Computed values

| formula | space group | case | functional | result |
|---|---|---|---|---|
| potassium uranium oxide (K3U4O12) | R-3m | - | HSE06 | computed smallest direct gap 2.92 eV |
| strontium indium rhenium oxide (Sr2InReO6) | P21/c | - | r2SCAN | formation energy relative to the convex hull 37 meV per atom; energy of cohesion 5.45 eV atom⁻¹; mass per unit volume 7.20 g cm⁻³; formation energy per atom including spin-orbit coupling -2.385 eV atom⁻¹ |
| CsKSe | R-3m | - | r2SCAN | frequency of the lowest Γ-point optical mode (negative values denote imaginary frequencies) 38.63 cm^-1; average high-frequency dielectric constant 3.227; n_avg (long-wavelength limit, mean over directions) 1.796; optical birefringence (extraordinary minus ordinary) -0.018 |
| C5H10Cl4N3O2P3 | P-1 | - | r²SCAN+rVV10 | density of states effective mass for electrons 5.3 m_e; effective DOS Nc (T = 300 K) 3.1e+20 cm⁻³; energy of the next conduction band above the lowest one 0.11 eV; valence-band hole effective mass 11 m_e; valence-band density-of-states effective mass 7.8 m_e; effective density of states in the valence band at 300 K 5.4e+20 cm⁻³ |
| potassium indium telluride (KInTe2) | I4/mcm | p-type conduction | HSE06 + SOC | thermopower S with 1e+18 carriers/cm³ at 600 K 662 μV/K; thermopower S with 1e+19 carriers/cm³ at 600 K 464 μV/K; thermopower S with 1e+20 carriers/cm³ at 600 K 268 μV/K; thermopower S with 1e+21 carriers/cm³ at 600 K 94 μV/K |
| barium lanthanum gold silicide (BaLaAuSi3) | Fmmm | - | r2SCAN | elastic stiffness constant C44 46.1 GPa; elastic stiffness constant C55 60.3 GPa; elastic stiffness constant C66 41.5 GPa |
| BaZn2Si2O7 | Cmcm | - | r²SCAN + SOC | valence-band spin splitting 0.00 meV; valence-band spin-splitting constant 0.00 eV Å; spin-splitting energy ΔE (CB) 0.00 meV; conduction-band spin-splitting coefficient α 0.00 eV Å |
| Zr6In2S | Fm-3m | - | r2SCAN | bulk modulus B 105 GPa |